calcium manganese iridium silicide (Ca2MnIr3Si4) in No. 115 was studied in r2SCAN, where its absolute local spin moment on Mn including SOC equals 3.09 Bohr magnetons.